r²SCAN predicts that Sc₄GaTeSe₂ (P2/m, no. 10) has an energy above hull of 66 meV/atom, a cohesive energy of 4.67 eV/atom, a states at Fermi level of 0.43 per eV per atom, an unenhanced Sommerfeld coefficient of 8.08 mJ/(mol K²), a density of 5.06 g/cm³ and a formation energy with spin-orbit coupling of -1.387 eV/atom.